{"formula": "In₄AlB₃Sb₄As₄", "sg": "Imm2", "xc": "PBE", "unit cell volume [Å³]": 804.2, "number of formula units Z": 2}
{"formula": "Ta₁₀Sb₅As₂Te", "sg": "Pm", "xc": "r2SCAN+rVV10", "unit cell volume [Å³]": 362.7, "number of atoms in the cell": 18}